Calculated properties

| Compound | Symmetry | Method | Result |
|---|---|---|---|
| ZnHg3Te4 | Amm2, no. 38 | revPBE0 | unit-cell volume (16 atoms) 545.6 Å³; volume per atom 34.10 Å³ |
| Al7P6Sb | R3m, no. 160 | HISS | unit-cell volume (hexagonal axes, 42 atoms) 899.8 Å³ |
| Sn2Ge2SeTe3 | Pm, no. 6 | rev-vdW-DF2 | unit-cell volume 231.3 Å³; number of atoms in the cell 8; volume per atom 28.91 Å³ |
| Pt2RhAl | P4/mmm, no. 123 | r2SCAN | unit-cell volume (4 atoms) 57.39 Å³ |
| ReCoB2 | Amm2, no. 38 | r2SCAN+rVV10 | unit-cell volume (Z = 2) 70.88 Å³ |
| Ba2MnSn2O7 | P-42_1m, no. 113 | PBE+U | unit-cell volume (Z = 2) 459.8 Å³; volume per atom 19.16 Å³ |
| cubic perovskite RbPbCl3 | Pm-3m | MACE-MPA-0 (machine-learned potential) | unit-cell volume 187.3 Å³; number of formula units Z 1 |
| ScHF2 | P4/mmm | PBE | unit-cell volume (Z = 1) 64.27 Å³; volume per atom 16.07 Å³ |
| BaSrMg2In2 | P-3m1 | r2SCAN | unit-cell volume 197.7 Å³; number of formula units Z 1 |
| MgBe2ZnSe3S | Cm, no. 8 | PBEsol | unit-cell volume 312.6 Å³; number of atoms in the cell 16 |
| Si2S3O | C2, no. 5 | MACE-MPA-0 (machine-learned potential) | unit-cell volume 258.7 Å³; number of formula units Z 2 |
| HfAuZn4 | F-43m, no. 216 | PET-MAD-S 1.6 (machine-learned potential) | unit-cell volume 373.2 Å³; number of atoms in the cell 24 |